Calculated properties

AlSb$_{2}$Ti$_{5}$ (#140) by r2SCAN → unit cell volume 569.6 Å³, number of formula units Z 4
GeSn (#45) by GFN1-xTB (tight binding) → cell volume 401.5 Å³, number of formula units Z 8
CoAgCu2 (Pmm2) by PBEsol → unit-cell volume (4 atoms) 50.31 Å³, volume per atom 12.58 Å³
CuH$_{4}$Zn (#65) by PBE → cell volume 108.0 Å³, number of atoms in the cell 12